Calculated properties

[LDA] PbHgSe2 in No. 8: conventional cell volume (8 atoms) = 215.2 Å³
[r²SCAN+rVV10] CsThBr3ClF in No. 62: unit-cell volume = 1079 Å³, number of formula units Z = 4, volume per atom = 38.55 Å³
[PBE] InGa5As6 in Cm: unit-cell volume = 606.4 Å³, number of atoms in the cell = 24, volume per atom = 25.27 Å³
[MACE-MPA-0 (machine-learned potential)] Cs2Rb2Na4SeS3 in I4mm: volume of the unit cell = 740.1 Å³, number of formula units Z = 2
[r²SCAN+rVV10] K4CuIn5Se10 in P-1: conventional cell volume (40 atoms) = 1124 Å³
[r²SCAN+rVV10] In5F12 in No. 204: volume of the unit cell (Z = 2) = 588.9 Å³
[LDA] AlSb (aluminum antimonide) in No. 194: conventional cell volume = 91.04 Å³, number of atoms in the cell = 4, volume per atom = 22.76 Å³
[PBE] RbF (rubidium fluoride) in No. 194: cell volume = 114.1 Å³, number of formula units Z = 2
[r2SCAN] Mg6PdCd2 in P-62m: unit cell volume (9 atoms) = 182.9 Å³
[PET-MAD-S 1.6 (machine-learned potential)] MgSiN2 (magnesium silicon nitride) in No. 166: unit cell volume (hexagonal axes, Z = 3) = 154.4 Å³
[PET-OMat-S (machine-learned potential)] SnSe2 (tin diselenide) in No. 122 (remark: doubtful: it relaxed to a cell whose proportions differ from the given one's by over 8%): cell volume (Z = 4) = 414.4 Å³
[r2SCAN] CdSnHg4Zn2Te8 in Cm: unit cell volume (Z = 2) = 1070 Å³, volume per atom = 33.44 Å³
[PET-OMAD-S (machine-learned potential)] MgScAu2 in No. 194: volume of the unit cell (Z = 2) = 150.7 Å³
[r2SCAN] Sr2Cu2ZrS5 in No. 12: unit cell volume = 413.4 Å³, number of formula units Z = 2, volume per atom = 20.67 Å³
[r²SCAN+U] K5CuO2(O2) in Cccm: cell volume V = 798.0 Å³, number of formula units Z = 4
[PET-OMAD-S (machine-learned potential)] Ta4Re3Ir in No. 47: unit cell volume = 127.3 Å³, number of formula units Z = 1